Computed values

| Crystal | Symmetry | Theory | Result |
|---|---|---|---|
| Pd7BiSb2 | I4/mmm | r2SCAN meta-GGA | Pd 4d electron count per atom (filled states) 9.4; centre of gravity of the occupied Pd 4d states with respect to the Fermi energy -3.19 eV; Bi 6s electron count per atom (filled states) 1.7; centre of gravity of the occupied Bi 6s states with respect to the Fermi energy -11.40 eV; Bi 6p electron count per atom (filled states) 3.1; centre of gravity of the occupied Bi 6p states with respect to the Fermi energy -4.33 eV |
| CH₄FrN₃ | Pnma | r2SCAN+rVV10 | C 2p electron count per atom (filled states) 1.8; VBM-referenced center of mass of the occupied C 2p partial DOS -5.65 eV; N 2p electron count per atom (filled states) 4.2; VBM-referenced center of mass of the occupied N 2p partial DOS -3.69 eV; H 1s electron count per atom (filled states) 0.5; VBM-referenced center of mass of the occupied H 1s partial DOS -7.38 eV |
| La₂Au₄Zn₃Sn | P4̄m2 | r2SCAN meta-GGA | Zn 3d electron count per atom (filled states) 10; centre of gravity of the occupied Zn 3d states with respect to the Fermi energy -7.48 eV; Sn 5s electron count per atom (filled states) 1.5; centre of gravity of the occupied Sn 5s states with respect to the Fermi energy -7.77 eV; Sn 5p electron count per atom (filled states) 3.3; centre of gravity of the occupied Sn 5p states with respect to the Fermi energy -3.17 eV |
| Y₃SbAs₂ | Immm | r2SCAN+rVV10 | Y 4d electron count per atom (filled states) 1.9; Sb 5s electron count per atom (filled states) 1.5; centre of gravity of the occupied Sb 5s states with respect to the Fermi energy -9.10 eV; Sb 5p electron count per atom (filled states) 3.9; centre of gravity of the occupied Sb 5p states with respect to the Fermi energy -2.15 eV; As 4s electron count per atom (filled states) 1.5 |
| Sc₄C₂BiSb | P6̄m2 | r2SCAN meta-GGA | Sc 3d electron count per atom (filled states) 1.8; C 2p electron count per atom (filled states) 3.5; centre of gravity of the occupied C 2p states with respect to the Fermi energy -2.32 eV; Bi 6s electron count per atom (filled states) 1.8; centre of gravity of the occupied Bi 6s states with respect to the Fermi energy -11.45 eV; Bi 6p electron count per atom (filled states) 3.6 |
| YAu₈Ga₂ | C2/m | r2SCAN meta-GGA | Ga 4p electron count per atom (filled states) 2.5; centre of gravity of the occupied Ga 4p states with respect to the Fermi energy -4.20 eV |
| FrRbI2 | R-3m | r2SCAN+rVV10 | Rb 4p electron count per atom (filled states) 6.0; VBM-referenced center of mass of the occupied Rb 4p partial DOS -9.36 eV; I 5p electron count per atom (filled states) 5.7; VBM-referenced center of mass of the occupied I 5p partial DOS -0.37 eV |
| ordered Mg₄.₅Zn₀.₅Ga | P4/mmm | r2SCAN meta-GGA | Zn 3d electron count per atom (filled states) 10; centre of gravity of the occupied Zn 3d states with respect to the Fermi energy -7.39 eV; Ga 4s electron count per atom (filled states) 1.7; centre of gravity of the occupied Ga 4s states with respect to the Fermi energy -6.09 eV; Ga 4p electron count per atom (filled states) 3.6; centre of gravity of the occupied Ga 4p states with respect to the Fermi energy -2.46 eV |